Calculated properties

| crystal | symmetry | method | result |
|---|---|---|---|
| NaIF6 | R-3 | PBEsol+SOC | unit cell volume (hexagonal axes) 448.7 Å³; number of formula units Z 3; volume per atom 18.70 Å³ |
| GeSiO4 | F-43m | SCAN | volume of the unit cell 447.3 Å³; number of formula units Z 4 |
| MoSSe | P-3m1 | PBE+D3(BJ) | unit cell volume (Z = 2) 110.8 Å³ |
| NbVAu2 | P4/mmm | r2SCAN meta-GGA | cell volume (4 atoms) 65.24 Å³ |
| TaIrRhNi | Pmmm | mBEEF | conventional cell volume 53.99 Å³; number of atoms in the cell 4 |
| MgZnO2 | R3m | r2SCAN meta-GGA | cell volume (hexagonal axes) 141.9 Å³; number of atoms in the cell 12 |
| Fe4Co3Pd | I4/mmm | PET-OMat-S (machine-learned potential) | unit cell volume (Z = 2) 194.5 Å³ |
| Al3BN2P2 | Pm | r2SCAN meta-GGA | cell volume (8 atoms) 104.9 Å³ |
| Ni12CuGa3 | P4/mmm | r2SCAN meta-GGA | conventional cell volume (Z = 1) 175.8 Å³; volume per atom 10.99 Å³ |
| ordered Sn0.5Ge0.5 | Fm-3m | DFT (PBE) | cell volume V (8 atoms) 195.3 Å³ |
| L12 TaRh3 | Pm-3m | HSEsol | unit cell volume 55.80 Å³; number of atoms in the cell 4 |
| fcc nickel | - | CHGNet 0.3.0 (machine-learned potential) | unit cell volume 43.00 Å³; number of atoms in the cell 4; volume per atom 10.75 Å³ |
| magnesium boron nitride (Mg3BN3) | P4/mmm | rSCAN | volume of the unit cell (7 atoms) 73.90 Å³ |
| NbIrSn | F-43m | DFT-LDA | unit cell volume (12 atoms) 230.3 Å³; volume per atom 19.19 Å³ |
| Hf2VMo3Si3 | Amm2 | DFT (PBEsol) | cell volume V (18 atoms) 276.6 Å³; volume per atom 15.37 Å³ |
| Sr2MnO3 | Immm | DFT (PBE) | unit cell volume 181.1 Å³; number of formula units Z 2; volume per atom 15.09 Å³ |
| CrZn15 | P-6m2 | r2SCAN meta-GGA | unit cell volume 225.9 Å³; number of formula units Z 1 |
| Ge3Si | R3m | DFT-LDA | unit cell volume (hexagonal axes) 254.3 Å³; number of formula units Z 3 |
| HgSiSe3 | Pnma | r2SCAN meta-GGA | unit cell volume 566.6 Å³; number of atoms in the cell 20 |
| BeS | P42/mnm | DFT (PBEsol) | unit-cell volume (Z = 4) 119.6 Å³ |
| wurtzite beryllium oxide | P63mc | DFT-LDA | cell volume V (4 atoms) 26.62 Å³; volume per atom 6.655 Å³ |
| CuGaSe2 | I41/amd | MACE-MPA-0 (machine-learned potential) | unit cell volume (16 atoms) 301.9 Å³ |
| MgAs2O6 | P-31m | AM05 | volume of the unit cell (Z = 1) 91.25 Å³ |
| iridarsenite (IrAs2) | P21/c | DFT-LDA | unit cell volume 205.3 Å³; number of atoms in the cell 12 |
| Mn2Pt2Al | I4/mmm | r2SCAN meta-GGA | conventional cell volume 147.0 Å³; number of formula units Z 2; volume per atom 14.70 Å³ |
| CrRh | Pmma | MS-B86bl | volume of the unit cell (Z = 2) 50.04 Å³; volume per atom 12.51 Å³ |
| CoPt2Fe | P4/mmm | EAM (force field) | volume of the conventional unit cell (Z = 1) 51.38 Å³ |
| MgYAu2 | P63/mmc | PET-MAD-S 1.6 (machine-learned potential) | cell volume (Z = 2) 170.2 Å³ |
| tetragonal lanthanum dicarbide | I4/mmm | DFT (PBEsol) | unit cell volume (Z = 2) 98.73 Å³; volume per atom 16.46 Å³ |
| KCa2InI6 | R3 | DFT-LDA | unit cell volume (hexagonal axes, 30 atoms) 1190 Å³ |
| LaPdZn2In | Imm2 | r2SCAN meta-GGA | cell volume V (Z = 2) 210.9 Å³ |
| Nb2AlC | R3m | SCAN | unit cell volume (hexagonal axes, 12 atoms) 173.2 Å³; volume per atom 14.43 Å³ |